When RhCoY₂O₆ in P2₁/c is calculated with r2SCAN+U, the elastic modulus c44 is 106 GPa, the elastic modulus c55 is 67.6 GPa, the elastic modulus c66 is 133 GPa, the elastic modulus c15 is 9.5 GPa, the elastic modulus c25 is 9.1 GPa and the elastic modulus c35 is -23.3 GPa.

When SeO₂ in Cc is calculated with r2SCAN+rVV10 (remark: elastically unstable), the elastic modulus c44 is 11.0 GPa, the elastic modulus c55 is 22.8 GPa, the elastic modulus c66 is -1.7 GPa, the elastic modulus c15 is 13.5 GPa, the elastic modulus c25 is -9.0 GPa and the elastic modulus c35 is 2.0 GPa.

When CdMgTe₂ in P-4m2 is calculated with r2SCAN+rVV10, the elastic modulus c11 is 62.3 GPa, the elastic modulus c12 is 24.5 GPa, the elastic modulus c13 is 35.1 GPa, the elastic modulus c33 is 49.9 GPa, the elastic modulus c44 is 18.8 GPa and the elastic modulus c66 is 8.0 GPa.

When Cd3TeSe2 in Fdd2 is calculated with r2SCAN+rVV10, the elastic modulus c11 is 72.9 GPa, the elastic modulus c12 is 31.7 GPa, the elastic modulus c13 is 44.6 GPa, the elastic modulus c22 is 73.2 GPa, the elastic modulus c23 is 44.6 GPa and the elastic modulus c33 is 60.5 GPa.

When HoMn4Al8 in I4/mmm is calculated with r²SCAN, the elastic modulus c11 is 241 GPa, the elastic modulus c12 is 29.3 GPa, the elastic modulus c13 is 33.3 GPa, the elastic modulus c33 is 202 GPa, the elastic modulus c44 is 77.0 GPa and the elastic modulus c66 is 73.9 GPa.

We ran r2SCAN+rVV10 on GaZn₂Ba₆ in Fmmm and found that its elastic modulus c44 is 6.7 GPa, its elastic modulus c55 is 13.3 GPa and its elastic modulus c66 is 6.8 GPa.

When Fe₂Mn₃Si₃ in P6₃/mcm is calculated with r²SCAN, the elastic modulus c11 is 299 GPa, the elastic modulus c12 is 143 GPa, the elastic modulus c13 is 43.9 GPa, the elastic modulus c33 is 390 GPa and the elastic modulus c44 is 73.1 GPa.

We ran r²SCAN on Na2Zn(OH)4 in P21/c and found that its elastic modulus c44 is 23.7 GPa, its elastic modulus c55 is 16.5 GPa, its elastic modulus c66 is 17.6 GPa, its elastic modulus c15 is 3.1 GPa, its elastic modulus c25 is 3.3 GPa and its elastic modulus c35 is -4.2 GPa.